Calculated properties

formula; space group; method; result
MgSnF4; P-1; r²SCAN; "Bader volume averaged over Mg sites 4.5 Å3; Bader volume averaged over Sn sites 20.1 Å3; Bader volume averaged over F sites 13.9 Å3"
Ti6NbBi; Amm2, no. 38; r²SCAN; "Bader volume averaged over Ti sites 15.1 Å3; Bader volume averaged over Nb sites 25.1 Å3; Bader volume averaged over Bi sites 30.0 Å3"
Ce6TiSi2S14; P3, no. 143; r²SCAN; "Bader volume averaged over Ce sites 20.1 Å3; Bader volume averaged over Ti sites 10.5 Å3; Bader volume averaged over Si sites 5.4 Å3; Bader volume averaged over S sites 27.4 Å3"
ZrVO4; I41/a, no. 88; r2SCAN+U; "Bader volume averaged over Zr sites 9.7 Å3; Bader volume averaged over V sites 7.5 Å3; Bader volume averaged over O sites 11.7 Å3"
BaCuAuGe2; I-4m2; r²SCAN; "Bader volume averaged over Ba sites 24.8 Å3; Bader volume averaged over Cu sites 16.2 Å3; Bader volume averaged over Au sites 24.1 Å3; Bader volume averaged over Ge sites 21.2 Å3"
Ni5As; C2/m, no. 12; r²SCAN; "Bader volume averaged over Ni sites 10.4 Å3; Bader volume averaged over As sites 13.8 Å3"
DyMo6S8; R-3, no. 148; r²SCAN; "Bader volume averaged over Dy sites 16.6 Å3; Bader volume averaged over Mo sites 13.2 Å3; Bader volume averaged over S sites 22.1 Å3"
C16H18ClNO; P-1, no. 2; r2SCAN+rVV10; "Bader volume averaged over C sites 9.0 Å3; Bader volume averaged over H sites 6.7 Å3; Bader volume averaged over O sites 20.0 Å3; Bader volume averaged over N sites 11.2 Å3; Bader volume averaged over Cl sites 29.4 Å3"
La2SnSe; Cmcm, no. 63; r2SCAN+rVV10; "Bader volume averaged over La sites 25.1 Å3; Bader volume averaged over Sn sites 35.7 Å3; Bader volume averaged over Se sites 34.9 Å3"
Ra2Cu2PuSe5; C2/m, no. 12; r2SCAN+rVV10; "Bader volume averaged over Ra sites 30.3 Å3; Bader volume averaged over Cu sites 14.6 Å3; Bader volume averaged over Pu sites 20.1 Å3; Bader volume averaged over Se sites 31.8 Å3"
TaNiPt; Ama2, no. 40; r²SCAN; "Bader volume averaged over Ta sites 12.5 Å3; Bader volume averaged over Ni sites 12.3 Å3; Bader volume averaged over Pt sites 18.9 Å3"
C14H26CoO20S2; P-1, no. 2; r2SCAN+U+rVV10; "Bader volume averaged over Co sites 9.3 Å3; Bader volume averaged over H sites 2.7 Å3; Bader volume averaged over C sites 9.1 Å3; Bader volume averaged over O sites 17.4 Å3; Bader volume averaged over S sites 5.3 Å3"
CaIn2Te4; Cccm, no. 66; r2SCAN+rVV10; "Bader volume averaged over Ca sites 16.2 Å3; Bader volume averaged over In sites 21.7 Å3; Bader volume averaged over Te sites 43.5 Å3"
Rb2TeSe2; Cmc21; r2SCAN+rVV10; "Bader volume averaged over Rb sites 28.6 Å3; Bader volume averaged over Te sites 37.3 Å3; Bader volume averaged over Se sites 39.0 Å3"
C6H4N4O2Zn; P212121, no. 19; r2SCAN+rVV10; "Bader volume averaged over Zn sites 10.2 Å3; Bader volume averaged over C sites 9.6 Å3; Bader volume averaged over O sites 15.9 Å3; Bader volume averaged over N sites 13.7 Å3; Bader volume averaged over H sites 6.3 Å3"
Ca4GaN; Cmcm, no. 63; r2SCAN+rVV10; "Bader volume averaged over Ca sites 17.6 Å3; Bader volume averaged over Ga sites 61.9 Å3; Bader volume averaged over N sites 20.6 Å3"
Sc3Pt2Si4; C2/m, no. 12; r²SCAN; "Bader volume averaged over Sc sites 10.9 Å3; Bader volume averaged over Pt sites 25.3 Å3; Bader volume averaged over Si sites 17.0 Å3"
Y2Pd3ZnSn4; P-4m2, no. 115; r²SCAN; "Bader volume averaged over Y sites 17.6 Å3; Bader volume averaged over Pd sites 23.2 Å3; Bader volume averaged over Zn sites 16.3 Å3; Bader volume averaged over Sn sites 23.4 Å3"
KO2; C2/c, no. 15; r²SCAN; "Bader volume averaged over K sites 20.9 Å3; Bader volume averaged over O sites 17.7 Å3"
Ba6Bi4O; P4/mnc; r2SCAN+rVV10; "Bader volume averaged over Ba sites 31.8 Å3; Bader volume averaged over Bi sites 54.7 Å3; Bader volume averaged over O sites 18.5 Å3"
KCu2H3S2O10; C2/m; r2SCAN+U; "Bader volume averaged over K sites 18.0 Å3; Bader volume averaged over Cu sites 9.2 Å3; Bader volume averaged over H sites 1.6 Å3; Bader volume averaged over S sites 3.4 Å3; Bader volume averaged over O sites 14.2 Å3"
La6BiAs3Te2; C2/m, no. 12; r2SCAN+rVV10; "Bader volume averaged over La sites 23.9 Å3; Bader volume averaged over Bi sites 44.7 Å3; Bader volume averaged over As sites 36.4 Å3; Bader volume averaged over Te sites 42.6 Å3"
Ta3SeI7; P63mc, no. 186; r2SCAN+rVV10; "Bader volume averaged over Ta sites 15.6 Å3; Bader volume averaged over Se sites 28.7 Å3; Bader volume averaged over I sites 37.9 Å3"
TiTaB4; P6/mmm; r²SCAN; "Bader volume averaged over Ti sites 8.3 Å3; Bader volume averaged over Ta sites 11.3 Å3; Bader volume averaged over B sites 8.3 Å3"
Mg6Pd10Ag; P-31m, no. 162; r²SCAN; "Bader volume averaged over Mg sites 5.4 Å3; Bader volume averaged over Pd sites 21.6 Å3; Bader volume averaged over Ag sites 20.7 Å3"
La11Ni4In9; Cmmm, no. 65; r²SCAN; "Bader volume averaged over La sites 24.9 Å3; Bader volume averaged over Ni sites 21.4 Å3; Bader volume averaged over In sites 32.6 Å3"
Pd8SnAs2; C2/m, no. 12; r²SCAN; "Bader volume averaged over Pd sites 16.7 Å3; Bader volume averaged over Sn sites 16.5 Å3; Bader volume averaged over As sites 13.8 Å3"
Si2Te3; P-31m, no. 162; r2SCAN+rVV10; "Bader volume averaged over Si sites 16.7 Å3; Bader volume averaged over Te sites 36.0 Å3"
Ca2NiRhZn; Imm2, no. 44; r²SCAN; "Bader volume averaged over Ca sites 14.2 Å3; Bader volume averaged over Ni sites 21.3 Å3; Bader volume averaged over Rh sites 27.5 Å3; Bader volume averaged over Zn sites 20.1 Å3"
Rb3TcN3; P21/c, no. 14; r²SCAN; "Bader volume averaged over Rb sites 26.4 Å3; Bader volume averaged over Tc sites 14.2 Å3; Bader volume averaged over N sites 19.6 Å3"
Hf2PtGa2; P4/mbm, no. 127; r²SCAN; "Bader volume averaged over Hf sites 14.9 Å3; Bader volume averaged over Pt sites 24.6 Å3; Bader volume averaged over Ga sites 16.2 Å3"
C19H13CoNO5; C2/c, no. 15; r2SCAN+rVV10; "Bader volume averaged over N sites 8.8 Å3; Bader volume averaged over H sites 6.0 Å3; Bader volume averaged over Co sites 9.0 Å3; Bader volume averaged over C sites 10.2 Å3; Bader volume averaged over O sites 14.4 Å3"